Q: What does hybrid DFT (HSE06) give for tetragonal HfZrGe₂O₈ [P4̄2m]?
A: The cell volume is 126.1 Å³, the number of formula units Z is 1 and the volume per atom is 10.51 Å³.